Rb₂Te₅ (space group C2/m) / r2SCAN+rVV10 / unit cell volume 544.0 Å³ / number of atoms in the cell 14
InSe (space group R3m) / optB88-vdW / volume of the conventional unit cell (hexagonal axes) 375.0 Å³ / number of formula units Z 6 / volume per atom 31.25 Å³
Co₃Al (space group P6̄m2) / PET-OMat-S (machine-learned potential) / cell volume V 46.21 Å³ / number of atoms in the cell 4 / volume per atom 11.55 Å³
DyRe₂SiC (space group Cmcm) / r²SCAN / volume of the conventional unit cell 308.8 Å³ / number of atoms in the cell 20
Mg3As2 (space group Pn-3m) / rSCAN / cell volume V 234.4 Å³ / number of atoms in the cell 10 / volume per atom 23.44 Å³
Sn3Ge8Si (space group P3m1) / optB88-vdW / unit cell volume (Z = 1) 323.2 Å³
ZrS2I2 (space group P-1) / r2SCAN+D3(BJ) / unit-cell volume (10 atoms) 309.3 Å³
CuAu-ordered InGaSb₂ / LDA / unit cell volume 122.9 Å³ / number of formula units Z 1
M23C6-type Mo₂Cr₂₁C₆ / r²SCAN / volume of the conventional unit cell 1228 Å³ / number of atoms in the cell 116
S (space group P3₂21) / HSE06+D3 / unit cell volume 241.6 Å³ / number of atoms in the cell 9
Ba2Sr2PbGeS8 (space group Pm) / PET-OMat-S (machine-learned potential) / cell volume 405.5 Å³ / number of atoms in the cell 14 / volume per atom 28.97 Å³
Pt₂CuAl (space group P4/mmm) / TPSS / unit cell volume 55.46 Å³ / number of formula units Z 1 / volume per atom 13.86 Å³